Simulation summary

r²SCAN predicts that the Ba2MgB6O12 (01-15) surface [R-3] has a surface ionisation energy of 5.89 eV.
r²SCAN gives LiZnBO3 [Cc] a formation energy from the elements of -2.24 eV atom⁻¹.
r²SCAN gives CrFe14Ga [Cmmm] an EFG V_zz (Cr) of 1.61 ×10²¹ V/m², a (V_xx − V_yy)/V_zz at the Cr site of 0.92, a size of the Cr NMR quadrupolar coupling C_Q of 5.85 MHz, a max. NQR freq. (Cr) of 3.31 MHz, an EFG V_zz (Ga) of 1.72 ×10²¹ V/m² and a (V_xx − V_yy)/V_zz at the Ga site of 0.88.
HSE06 gives HgPbZnCdS4 [Cm] a theoretical direct gap E_g,dir of 2.281 eV.